[r²SCAN+rVV10] cubic TiN(100) on an orthorhombic Cu3Al(001) substrate: W_sep = 1.66 J m-2, shortest distance across the interface = 2.03 Å, contact potential difference = -1.95 eV
[r²SCAN+rVV10] Fm-3m Rh(111) on Fm-3m Th(111): W_sep = 4.98 J m-2, shortest distance across the interface = 2.47 Å, contact potential difference = 1.61 eV
[r²SCAN+rVV10] tetragonal In(110) on a tetragonal TiAlN2(001) [rock salt (100)] substrate, lattice match 2: W_sep = 1.38 J m-2, shortest distance across the interface = 2.64 Å, contact potential difference = 2.38 eV
[r²SCAN+rVV10] Fm-3m KCl(100) on F-43m YNiSb(110), fit 3: W_sep = 0.530 J m-2, shortest distance across the interface = 2.83 Å, potential step due to the interface dipole = -1.43 eV
[r²SCAN+rVV10] Fm-3m TaC(100) on Fm-3m CaO(100) (remark: this method failed a lab check: work of separation): W_sep = 0.801 J m-2
[r²SCAN+rVV10] cubic Ca2Ta2O7(110) on a cubic ScNiSb(110) substrate: W_sep = 0.81 J m-2, shortest distance across the interface = 1.99 Å, potential step due to the interface dipole = -1.27 eV
[r²SCAN+rVV10] tetragonal ThOSe(001) on a tetragonal CuInSe2(110) substrate: W_sep = 0.464 J m-2, shortest distance across the interface = 2.47 Å, potential step due to the interface dipole = -0.0663 eV
[r²SCAN+rVV10] rhombohedral RbErO2(0001) on a cubic CaO(100) substrate: W_sep = 0.17 J m-2, shortest distance across the interface = 3.57 Å, potential step due to the interface dipole = -0.21 eV
[r²SCAN+rVV10] tetragonal CdZnTe2(112) [zincblende (110)] on a monoclinic Cu2SiS3(010) substrate: W_sep = 0.277 J m-2, shortest distance across the interface = 2.42 Å, potential step due to the interface dipole = -0.270 eV
[r²SCAN+rVV10] tetragonal Sn(101) on a cubic LaZn(110) substrate: W_sep = 2.04 J m-2, shortest distance across the interface = 2.72 Å, contact potential difference = 1.11 eV
[r²SCAN+rVV10] I4/mcm Zr2Si(101) on Fd-3m LaRh2(100): W_sep = 4.05 J m-2, shortest distance across the interface = 2.35 Å, contact potential difference = -0.54 eV
[r²SCAN+rVV10] Hf(0001)/CaMoO4(112) interface (remark: the interface didn't stay intact; this method failed its lab check): W_sep = 2.60 J m-2, W_ad (capped at 2γ_metal) = 2.60 J m-2, wetting angle θ = 78 deg
[r²SCAN+rVV10] P6/mmm SrAg5(10-10) on I41/amd TiO2(101) (remark: this method failed a lab check: work of separation): W_sep = 1.34 J m-2
[r²SCAN+rVV10] hexagonal Na3As(0001) on a hexagonal ZnO(11-20) substrate: W_sep = 1.02 J m-2, shortest distance across the interface = 2.15 Å, potential step due to the interface dipole = -1.97 eV
[r²SCAN+rVV10] hexagonal Cr2AlC(0001) on a hexagonal Ti3Al(0001) substrate: W_sep = 5.47 J m-2, shortest distance across the interface = 2.70 Å, contact potential difference = 0.32 eV
[r²SCAN+rVV10] Cmcm SrSn(010) on F-43m GaAs(110) (remark: this method failed a lab check: work of separation): W_sep = 0.82 J m-2
[r²SCAN+rVV10] orthorhombic Cu3Sn(100) on an orthorhombic PbCl2(001) substrate (remark: this method failed a lab check: work of separation): W_sep = 0.406 J m-2
[r²SCAN+rVV10] tetragonal Pt2Si(101) on a tetragonal MnPd(110) substrate: W_sep = 2.93 J m-2, shortest distance across the interface = 2.49 Å, contact potential difference = 0.930 eV
[r²SCAN+rVV10] C2/m AlNbO4(20-1) on Pa-3 SrN2O6(100): W_sep = 0.342 J m-2, shortest distance across the interface = 2.27 Å, potential step due to the interface dipole = -0.129 eV
[r²SCAN+rVV10] tetragonal AgInS2(101) on a TiO2(110) (P42/mnm) substrate: W_sep = 0.702 J m-2, shortest distance across the interface = 2.22 Å, potential step due to the interface dipole = 0.677 eV
[r²SCAN+rVV10] orthorhombic Ni2Si(101) on an orthorhombic Mo2C(010) substrate: W_sep = 4.44 J m-2, shortest distance across the interface = 1.89 Å, contact potential difference = 0.57 eV
[r²SCAN+rVV10] cubic LaB6(111) on a trigonal InSiTe3(0001) substrate (remark: this method failed a lab check: work of separation): W_sep = 0.436 J m-2
[r²SCAN+rVV10] hexagonal LiNbO2(0001) on a monoclinic Ga4GeO8(20-1) substrate: W_sep = 0.94 J m-2, shortest distance across the interface = 1.85 Å, potential step due to the interface dipole = -3.71 eV
[r²SCAN+rVV10] tetragonal HgCdTe2(001) [zincblende (100)] on an orthorhombic RuAs2(101) substrate: W_sep = 0.90 J m-2, shortest distance across the interface = 2.64 Å, potential step due to the interface dipole = -0.35 eV